- LaNi2Zn (R-3m): r²SCAN unit-cell volume (hexagonal axes, 12 atoms) 215.6 Å³